{"compound": "tetragonal BiSF", "space_group": "No. 129", "method": "AM05", "unit cell volume [Å³]": 107.3, "number of atoms in the cell": 6}
{"compound": "rhombohedral PbHg2ZnTe4", "space_group": "No. 160", "method": "PBEsol", "cell volume V (hexagonal axes, Z = 3) [Å³]": 847.3, "volume per atom [Å³]": 35.30}
{"compound": "HfPd5Te2", "space_group": "I4/mmm", "method": "r2SCAN", "conventional cell volume (16 atoms) [Å³]": 325.1}
{"compound": "trigonal Rb2Ba6Pd", "space_group": "No. 164", "method": "optB86b-vdW", "conventional cell volume (9 atoms) [Å³]": 528.3}
{"compound": "CuGe4Se5", "space_group": "Immm", "method": "r2SCAN", "unit-cell volume (Z = 2) [Å³]": 414.0}
{"compound": "triclinic SrV3In5", "space_group": "No. 2", "method": "r2SCAN", "cell volume V [Å³]": 1732, "number of formula units Z": 8}
{"compound": "tetragonal Ba2PbHfO6", "space_group": "No. 123", "method": "PBE", "cell volume V (Z = 1) [Å³]": 155.4, "volume per atom [Å³]": 15.54}
{"compound": "orthorhombic Sc3OS", "space_group": "No. 63", "method": "r2SCAN", "cell volume V (20 atoms) [Å³]": 328.2}